Q: What does r²SCAN give for K2ZnH4 [Pnma]?
A: The F_vib(50 K) is 102 meV per atom, the F_vib(100 K) is 100 meV per atom, the F_vib(200 K) is 87 meV per atom, the F_vib(298 K) is 67 meV per atom, the F_vib(600 K) is -22 meV per atom and the F_vib(1000 K) is -190 meV per atom.

Q: What does r²SCAN give for DyB2C2 [P4/mbm]?
A: The average atomic basin volume of dysprosium from Bader analysis is 14.4 Å³, the average atomic basin volume of boron from Bader analysis is 3.5 Å³ and the average atomic basin volume of carbon from Bader analysis is 14.6 Å³.